r²SCAN+rVV10 gives VS2 (vanadium disulfide) (P-3m1) an exfoliation energy of 23.7 meV/Å^2, an E_exf per atom of 73 meV/atom, an ionization potential of the 2D sheet of 5.73 eV and an electron affinity EEA of the free-standing monolayer of 5.63 eV.
DFT (r2SCAN) gives NbVSn (I4mm) a bulk resistivity times mean free path along the axis where the product is largest of 20.7 ×10⁻¹⁶ Ω m² and a spin polarization of the current of 21 %.